{"compound": "NiPt5Ag2", "space_group": "I4/mmm", "method": "r²SCAN", "main component Vzz of the EFG tensor at Ni [×10²¹ V/m²]": 7.91, "asymmetry parameter of the electric field gradient at Ni": 0.00, "Ni quadrupolar coupling magnitude [MHz]": 31.0, "maximum nickel nuclear quadrupole resonance (NQR) frequency [MHz]": 15.5, "main component Vzz of the EFG tensor at Ag [×10²¹ V/m²]": -2.79, "asymmetry parameter of the electric field gradient at Ag": 0.00}
{"compound": "AgCN₃O₂", "space_group": "Pbcm", "method": "r²SCAN", "main component Vzz of the EFG tensor at Ag [×10²¹ V/m²]": -17.0, "asymmetry parameter of the electric field gradient at Ag": 0.61, "main component Vzz of the EFG tensor at C [×10²¹ V/m²]": -2.62, "asymmetry parameter of the electric field gradient at C": 0.07}
{"compound": "Ag₂Rb₂S₄Zr", "space_group": "C222", "method": "r2SCAN+rVV10", "main component Vzz of the EFG tensor at Rb [×10²¹ V/m²]": 1.50, "asymmetry parameter of the electric field gradient at Rb": 0.90, "Rb quadrupolar coupling magnitude [MHz]": 4.84, "maximum rubidium nuclear quadrupole resonance (NQR) frequency [MHz]": 2.73, "main component Vzz of the EFG tensor at Zr [×10²¹ V/m²]": -0.062, "asymmetry parameter of the electric field gradient at Zr": 0.85}
{"compound": "Mg5Au2Sn2", "space_group": "Cmce", "method": "r²SCAN", "main component Vzz of the EFG tensor at Sn [×10²¹ V/m²]": 9.56, "asymmetry parameter of the electric field gradient at Sn": 0.87}
{"compound": "YCoGe", "space_group": "Pnma", "method": "r²SCAN", "main component Vzz of the EFG tensor at Y [×10²¹ V/m²]": -3.94, "asymmetry parameter of the electric field gradient at Y": 0.65, "main component Vzz of the EFG tensor at Co [×10²¹ V/m²]": -5.13, "asymmetry parameter of the electric field gradient at Co": 0.68, "Co quadrupolar coupling magnitude [MHz]": 52.1, "maximum cobalt nuclear quadrupole resonance (NQR) frequency [MHz]": 10.6}
{"compound": "CCoTh₂", "space_group": "Cmcm", "method": "r²SCAN", "main component Vzz of the EFG tensor at Co [×10²¹ V/m²]": -3.67, "asymmetry parameter of the electric field gradient at Co": 0.83, "Co quadrupolar coupling magnitude [MHz]": 37.3, "maximum cobalt nuclear quadrupole resonance (NQR) frequency [MHz]": 7.41, "main component Vzz of the EFG tensor at C [×10²¹ V/m²]": 0.33, "asymmetry parameter of the electric field gradient at C": 0.28}
{"compound": "Hg₄Pd", "space_group": "Im3̄m", "method": "r²SCAN", "main component Vzz of the EFG tensor at Pd [×10²¹ V/m²]": 0.00}
{"compound": "H₈N₂O₈S₂", "space_group": "P2₁/c", "method": "r2SCAN+rVV10", "main component Vzz of the EFG tensor at N [×10²¹ V/m²]": 0.30, "asymmetry parameter of the electric field gradient at N": 0.67, "N quadrupolar coupling magnitude [MHz]": 0.147, "maximum nitrogen nuclear quadrupole resonance (NQR) frequency [MHz]": 0.135, "main component Vzz of the EFG tensor at S [×10²¹ V/m²]": 7.59, "asymmetry parameter of the electric field gradient at S": 0.17}
{"compound": "Nb6MoZn", "space_group": "I4/mmm", "method": "r²SCAN", "main component Vzz of the EFG tensor at Mo [×10²¹ V/m²]": -10.2, "asymmetry parameter of the electric field gradient at Mo": 0.00, "Mo quadrupolar coupling magnitude [MHz]": 5.40, "maximum molybdenum nuclear quadrupole resonance (NQR) frequency [MHz]": 1.62, "main component Vzz of the EFG tensor at Zn [×10²¹ V/m²]": -0.85, "asymmetry parameter of the electric field gradient at Zn": 0.00}
{"compound": "AuEuGe", "space_group": "Imm2", "method": "r²SCAN", "main component Vzz of the EFG tensor at Ge [×10²¹ V/m²]": 7.16, "asymmetry parameter of the electric field gradient at Ge": 0.00, "Ge quadrupolar coupling magnitude [MHz]": 33.9, "maximum germanium nuclear quadrupole resonance (NQR) frequency [MHz]": 5.65}
{"compound": "Pu₃Rb₄S₈Zr", "space_group": "R3̄m", "method": "r2SCAN+rVV10", "main component Vzz of the EFG tensor at Zr [×10²¹ V/m²]": -0.16, "asymmetry parameter of the electric field gradient at Zr": 0.00, "Zr quadrupolar coupling magnitude [MHz]": 0.690, "maximum zirconium nuclear quadrupole resonance (NQR) frequency [MHz]": 0.207}
{"compound": "C₁₀H₁₄Cl₂CoN₂O₂", "space_group": "P1̄", "method": "r2SCAN+rVV10", "main component Vzz of the EFG tensor at N [×10²¹ V/m²]": -6.71, "asymmetry parameter of the electric field gradient at N": 0.18, "N quadrupolar coupling magnitude [MHz]": 3.32, "maximum nitrogen nuclear quadrupole resonance (NQR) frequency [MHz]": 2.64, "main component Vzz of the EFG tensor at Co [×10²¹ V/m²]": -11.6, "asymmetry parameter of the electric field gradient at Co": 0.63}
{"compound": "CGe₆Nb₁₀", "space_group": "P3̄1m", "method": "r²SCAN", "main component Vzz of the EFG tensor at Ge [×10²¹ V/m²]": 9.42, "asymmetry parameter of the electric field gradient at Ge": 0.87, "Ge quadrupolar coupling magnitude [MHz]": 44.7, "maximum germanium nuclear quadrupole resonance (NQR) frequency [MHz]": 6.96, "main component Vzz of the EFG tensor at C [×10²¹ V/m²]": -0.31, "asymmetry parameter of the electric field gradient at C": 0.00}
{"compound": "Ca₂Rh₅Si₂Ti", "space_group": "P4/mbm", "method": "r²SCAN", "main component Vzz of the EFG tensor at Ca [×10²¹ V/m²]": 2.92, "asymmetry parameter of the electric field gradient at Ca": 0.61, "Ca quadrupolar coupling magnitude [MHz]": 2.88, "maximum calcium nuclear quadrupole resonance (NQR) frequency [MHz]": 0.594, "main component Vzz of the EFG tensor at Ti [×10²¹ V/m²]": -0.71, "asymmetry parameter of the electric field gradient at Ti": 0.00}
{"compound": "Cs2NaScP2", "space_group": "Ibam", "method": "r2SCAN+rVV10", "main component Vzz of the EFG tensor at Cs [×10²¹ V/m²]": -3.29, "asymmetry parameter of the electric field gradient at Cs": 0.05, "Cs quadrupolar coupling magnitude [MHz]": 0.273, "maximum cesium nuclear quadrupole resonance (NQR) frequency [MHz]": 0.058, "main component Vzz of the EFG tensor at Na [×10²¹ V/m²]": 1.13, "asymmetry parameter of the electric field gradient at Na": 0.99}
{"compound": "In3GaF6", "space_group": "Fmmm", "method": "r²SCAN", "main component Vzz of the EFG tensor at Ga [×10²¹ V/m²]": -1.16, "asymmetry parameter of the electric field gradient at Ga": 0.49, "Ga quadrupolar coupling magnitude [MHz]": 4.78, "maximum gallium nuclear quadrupole resonance (NQR) frequency [MHz]": 2.49}